First-principles data

hexagonal Zr(0001) grown on body-centered cubic V(110), coincidence cell 3 | r²SCAN+rVV10 | interfacial work of separation: 4.17 J m-2 | d$_{min}$ (film–substrate): 2.61 angstrom | V$_{CPD}$: -0.642 eV